Calculations on Cs3Rb2AuSbP (space group R3m, no. 160) with PET-OMAD-S (machine-learned potential) yield a cell volume (hexagonal axes) of 907.7 Å³, a number of atoms in the cell of 24 and a volume per atom of 37.82 Å³.
With r²SCAN, we obtain for CuBi2VO6 (space group C2/m) (remark: doubtful: a missing or small moment may come from starting with too little spin, or none) a cell volume of 248.5 Å³ and a number of formula units Z of 2.
With GGA-PBEsol, we obtain for silver dithionate (space group P21/m, no. 11) a cell volume of 248.9 Å³ and a number of formula units Z of 4.
With SevenNet-0 (machine-learned potential), we obtain for Mg3CdO4 (space group Cmmm, no. 65) a cell volume (16 atoms) of 172.1 Å³.
With r²SCAN, we obtain for alpha-boron oxide a cell volume of 136.8 Å³, a number of atoms in the cell of 15 and a volume per atom of 9.120 Å³.
Calculations on Cs2In2As3 (space group C2/m, no. 12) with r²SCAN yield a cell volume (28 atoms) of 1014 Å³.
With r²SCAN, we obtain for Mg4Zn2Al (space group R-3m, no. 166) a cell volume (hexagonal axes) of 408.9 Å³, a number of atoms in the cell of 21 and a volume per atom of 19.47 Å³.
With optB86b-vdW, we obtain for RhCu2Al3 (space group P-3m1) a cell volume (Z = 1) of 79.38 Å³.
Calculations on lanthanum manganite (space group Pm-3m, no. 221) with PET-OMat-S (machine-learned potential) yield a cell volume (5 atoms) of 61.18 Å³ and a volume per atom of 12.24 Å³.
With GGA-PBEsol, we obtain for In2Ga4AlSb7 (space group R3m, no. 160) a cell volume (hexagonal axes, 42 atoms) of 1277 Å³.
Calculations on Mn7ZnN2 (space group P4/mmm, no. 123) with r²SCAN yield a cell volume (Z = 1) of 121.4 Å³ and a volume per atom of 12.14 Å³.
With r²SCAN, we obtain for NbTa6W2 (space group Immm, no. 71) a cell volume (Z = 2) of 315.8 Å³.
Calculations on Ta4AlGa3B4 (space group Cm) with r²SCAN yield a cell volume of 299.5 Å³ and a number of formula units Z of 2.
Calculations on Rb3CaIO6 (space group R-3c, no. 167) with r²SCAN yield a cell volume (hexagonal axes, Z = 6) of 1208 Å³.
With GGA-PBEsol, we obtain for ScNbPt2Sn2 (space group Pmn21, no. 31) a cell volume (Z = 2) of 245.4 Å³.
With GGA-PBE, we obtain for Nb2CTi (space group R-3m, no. 166) a cell volume (hexagonal axes, Z = 3) of 182.2 Å³ and a volume per atom of 15.18 Å³.
With GGA-PBEsol, we obtain for ZrTiGe2O8 (space group Immm, no. 71) a cell volume (24 atoms) of 252.6 Å³.
Calculations on ScRhCu2 (space group P4/mmm, no. 123) with LDA yield a cell volume of 53.15 Å³ and a number of atoms in the cell of 4.
With r2SCAN+D3(BJ)-ATM, we obtain for Zr3TaC4 (space group Pm-3m, no. 221) a cell volume of 99.26 Å³, a number of formula units Z of 1 and a volume per atom of 12.41 Å³.
Calculations on VMoSi2Ge2 (space group Cm, no. 8) with HSE12 yield a cell volume of 163.1 Å³ and a number of formula units Z of 2.
Calculations on potassium superoxide (space group C2/c, no. 15) with r²SCAN yield a cell volume (12 atoms) of 229.2 Å³ and a volume per atom of 19.10 Å³.
With r2SCAN+U, we obtain for MnSi2B2O8 (space group P-31c, no. 163) a cell volume of 260.0 Å³ and a number of atoms in the cell of 26.
With LDA, we obtain for MgZr3Ir2NiIn2 (space group Amm2) a cell volume of 315.9 Å³, a number of formula units Z of 2 and a volume per atom of 17.55 Å³.
With r²SCAN, we obtain for CaCAs2 (space group R-3m, no. 166) a cell volume (hexagonal axes) of 360.7 Å³, a number of atoms in the cell of 12 and a volume per atom of 30.05 Å³.
With r²SCAN, we obtain for Li28Zr17N32 (space group Cm) a cell volume of 1623 Å³ and a number of formula units Z of 2.
Calculations on K2SeBr6 (space group P4/mnc) with r2SCAN+rVV10 yield a cell volume of 552.2 Å³, a number of atoms in the cell of 18 and a volume per atom of 30.68 Å³.
With PBEsol+D4, we obtain for B2NP (space group P-4m2, no. 115) a cell volume (Z = 2) of 67.34 Å³.
Calculations on Hg6ZnS2Se5 (space group R3m, no. 160) with GGA-PBEsol yield a cell volume (hexagonal axes, 42 atoms) of 1128 Å³ and a volume per atom of 26.86 Å³.
Calculations on Ba7Tl3O2 (space group Cmmm) with r²SCAN yield a cell volume (Z = 2) of 799.7 Å³.
Calculations on La2CuO2 (space group I4/mmm, no. 139) with GGA-PBEsol yield a cell volume (Z = 2) of 204.7 Å³.
With SevenNet-l3i5 (machine-learned potential), we obtain for HfTi3N4 (space group Pm-3m, no. 221) a cell volume (8 atoms) of 81.75 Å³.
Calculations on KSnAs (space group P-3m1, no. 164) with r2SCAN+rVV10 yield a cell volume (6 atoms) of 186.4 Å³.